| Compound | Symmetry | System | Method | Remark | Result |
|---|---|---|---|---|---|
| SnGeO4 | I-4m2 | - | r²SCAN0 | - | calculated bandgap energy 4.31 eV |
| Ti8C4N3 | #12 | - | r2SCAN | - | shear elastic modulus 182 GPa; Young modulus 439 GPa |
| Cs2Rb2TeSe | #99 | - | r²SCAN+rVV10 | - | energy above the ground-state hull 42 meV atom⁻¹; cohesive energy per atom 2.64 eV per atom; ρ 3.59 g cm⁻³; E_form (SOC) -1.237 eV per atom |
| a-In0.9Sn0.1O1.55 | - | - | r²SCAN+rVV10 | a learned potential made the glass; this method failed its lab check; its conductivities tend to be low | Allen–Feldman thermal conductivity κAF at T = 100 K 0.457 W/(m K); Allen–Feldman thermal conductivity κAF at T = 150 K 0.600 W/(m K); Allen–Feldman thermal conductivity κAF at T = 200 K 0.699 W/(m K); Allen–Feldman thermal conductivity κAF at T = 250 K 0.766 W/(m K); Allen–Feldman thermal conductivity κAF at T = 400 K 0.866 W/(m K); Allen–Feldman thermal conductivity κAF at T = 500 K 0.895 W/(m K) |
| Cu3Ag3Al2 | #25 | superlattice, 1/1 stacking | PBEsol | - | volume per atom 14.2 Å³/atom |
| B3N2P | #119 | -0.75% (110) biaxial strain | PET-MAD-S 1.6 (machine-learned potential) | - | energy relative to the unstrained structure 1.753 meV atom⁻¹; ⟨σ∥⟩ (tension positive) -4.922 GPa |
| WMoSe4 | P-6m2 | - | r²SCAN+rVV10 | - | orientation-averaged linear CTE (100 K) 5.3 10⁻⁶/K; orientation-averaged linear CTE (200 K) 7.1 10⁻⁶/K; orientation-averaged linear CTE (300 K) 7.6 10⁻⁶/K; orientation-averaged linear CTE (400 K) 7.8 10⁻⁶/K; orientation-averaged linear CTE (500 K) 7.9 10⁻⁶/K; orientation-averaged linear CTE (700 K) 8.0 10⁻⁶/K |
| Na3Mg2TcO6 | #12 | - | r2SCAN | - | Tc local moment 1.15 μB |
| Ba2LaInO5 | #36 | - | r2SCAN | - | bulk modulus K 83 GPa |
| V4O7F5 | #1 | - | r²SCAN+U | - | energy above the ground-state hull 17 meV atom⁻¹; ρ 3.52 g cm⁻³ |
| C4H7LiO2 | #14 | - | r²SCAN+rVV10 and r²SCAN | - | Fröhlich α (electrons) 3.68; polaronic binding energy of a conduction electron 209 meV; average LO phonon energy 54 meV |
| germanium ditelluride | #164 | - | r²SCAN+rVV10 | - | shear elastic modulus 10 GPa; Young modulus 28 GPa |
| RbSbO(OH)4 | #2 | - | r²SCAN shifted to the HSE06 gap | - | static refractive index n(0) 1.61; electronic contribution to the dielectric constant 2.60; optical constant n at 589 nm 1.63; Δn(λ → ∞) 0.024; birefringence (λ = 589 nm) 0.025; constringence 58 |
| Sc3Te4 | R3m | - | r²SCAN+rVV10 | - | elastic modulus c11 79.9 GPa; elastic modulus c12 21.9 GPa; elastic modulus c13 17.1 GPa; elastic modulus c33 48.1 GPa; elastic modulus c44 10.2 GPa; elastic modulus c14 -0.1 GPa |
| Ba4Bi2O9 | #2 | - | r2SCAN | - | elastic modulus c11 123 GPa; elastic modulus c12 71.3 GPa; elastic modulus c13 50.8 GPa; elastic modulus c22 139 GPa; elastic modulus c23 55.7 GPa; elastic modulus c33 101 GPa |
| zinc-blende ZnS | - | indium-on-zinc substitution | r²SCAN with HSE06 band edges | further charges may be stable | no. of unpaired e⁻ (charge +1) 0.00; no. of unpaired e⁻ (charge 0) 1 |
| B-site ordered inverse spinel NFO | #91 | - | r²SCAN+U with the gap of HSE06, with independent particles | - | imaginary refractive index k of the film at 193 nm 1.34; n_film(193 nm) 2.04 |
| Sr5(BO3)3F | #62 | - | r²SCAN shifted to the HSE06 gap | - | static refractive index n(0) 1.67; electronic contribution to the dielectric constant 2.78; optical constant n at 589 nm 1.68; Δn(λ → ∞) 0.018; birefringence (λ = 589 nm) 0.019; constringence 64 |
| KLiS | #194 | - | HSE06 | - | cell parameter a 4.182 Å; lattice constant c 9.031 Å; ρ 1.896 g cm⁻³; ⟨dNN⟩ 2.712 Å |
| CsNaPuF6 | #163 | - | r2SCAN | - | Pu–F nearest-neighbor distance 2.16 Å; Na–F nearest-neighbor distance 2.31 Å; Cs–F nearest-neighbor distance 3.02 Å |
| Ba4TbPd3O12 | C2/m | - | HSE06 | 4f levels left out | calculated spin-resolved band gap (one channel) 3.52 eV |
| CaMgGe | Pnma | - | r²SCAN+SOC | The undoped crystal's own electrons and holes change the coefficient by 10 μV/K or more up to 10¹⁸ per cm³ at 300 K, up to 10¹⁹ at 600 K and up to 10²⁰ at 900 K, and the second set's often at heavier doping and lower temperature too. Those values, of which some even have their sign reversed, hang on the gap, and on giving electrons and holes the same relaxation time. r2SCAN usually makes a gap too narrow. HSE06 gives these bands a gap of 0.27 eV | ratio of c-axis electrical conductivity to relaxation time at 600 K without doping 0.96 ×10¹⁸ per Ω m s; ratio of c-axis electrical conductivity to relaxation time at 900 K without doping 3.2 ×10¹⁸ per Ω m s |
| CaNi4SbP2 | P4/mmm | - | r2SCAN | metallic, and in good metals electrons carry most of the heat | B/G ratio 2.66; longitudinal wave speed cL 5.34 km/s; transverse sound velocity 2.68 km/s; average speed of sound 3.00 km/s; TD 364 K; minimum lattice thermal conductivity κ_min 0.99 W/(m K) |
| ordered Sr2.5Ca0.5Zn2(110) slab | #123 | thickness t = 10.9 Å | LDA | - | calculated bandgap energy 0.00 eV |
| STO | #11 | holes | HSE06+SOC | - | maximum PF/τ at 300 K 17 ×10¹⁰ W/(m K² s); maximum PF/τ at 600 K 28 ×10¹⁰ W/(m K² s); maximum PF/τ at 900 K 30 ×10¹⁰ W/(m K² s) |
| 2H-tungsten diselenide | #194 | nitrogen-on-selenium substitution paired with a vacant tungsten site | r2SCAN | N_Se–v_W(0) is lower with its parts further apart; at or just beyond a band edge in HSE06 | E(0/+1) - E_VBM -0.21 eV |
| PtNi4 | #139 | spins antiparallel between neighbouring (110) planes | v2-sregTM | - | calculated bandgap energy 0.00 eV |
| Ca5In2As6 | #55 | - | HSE06 | - | calculated smallest valence-to-conduction band separation at the same k-point 0.93 eV; calculated electronic band gap Eg with SOC included 0.91 eV |
| ordered HfTe0.25Se0.75 | #5 | +1.6% (010) biaxial strain | r2SCAN | - | energy relative to the unstrained structure 7.555 meV atom⁻¹; ⟨σ∥⟩ (tension positive) 3.645 GPa |
| Sc2TiPtN | #123 | - | r2SCAN | - | DOS(EF) (with SOC) 0.60 per eV per atom; cohesive energy Ec including the spin-orbit interaction 5.88 eV per atom |
| LiY4ZnAl2 | R-3m | - | r2SCAN | - | reflectance at 450 nm 52 %; reflectance at 550 nm 51 %; reflectance at 633 nm 53 %; reflectance at 650 nm 53 % |
| TiNb4Al | #11 | - | r2SCAN | - | shortest Nb–Nb bond length 2.73 Å; Ti–Al nearest-neighbor distance 2.78 Å |